Simulation summary

According to r2SCAN+rVV10, RuBr4 (ruthenium bromide) (Cmmm, No. 65) has a net moment of 0.00 μB/atom.